First-principles data

monoclinic CuMnO₂ was studied in HSE06+D3 (remark: in its own antiferromagnetic order), where its total spin moment per formula unit equals 0.00 μB.

Within HSEsol, cubic perovskite BaZrO₃ is found to have a total spin moment per formula unit of 0.00 μB.

Y2Co2Ga in C2/c was studied in vdW-DF-cx (remark: other calculations of this phase find no net moment), where its total spin moment per formula unit equals 0.52 μB.

Within r2SCAN+rVV10, C3 Sb1 in P3̄m1 is found to have a total spin moment per formula unit of 0.00 μB.

Cu2 K1 S2 in I4/mmm was studied in GGA-PBEsol, where its total spin moment per formula unit equals 0.00 μB.

stannite Cu₂ZnSnS₄ was studied in HSE, where its total spin moment per formula unit equals 0.00 μB.

Within r2SCAN+D4, cooperite (PtS) is found to have a total spin moment per formula unit of 0.00 μB.

Within r²SCAN, Cu2 In1 La2 in P4/mbm is found to have a total spin moment per formula unit of 0.00 μB.

Li2 S2 in P4₂/mnm was studied in r²SCAN, where its total spin moment per formula unit equals 0.00 μB.

Within r²SCAN, O6 Pb1 Sn2 in P2₁/c is found to have a total spin moment per formula unit of 0.00 μB.

Pt1 Sn1 U1 in P6̄2m was studied in GGA-PBEsol (remark: other calculations of this phase find no net moment), where its total spin moment per formula unit equals 2.65 μB.

wurtzite MnO in P63mc was studied in r2SCANh, where its total spin moment per formula unit equals 0.00 μB.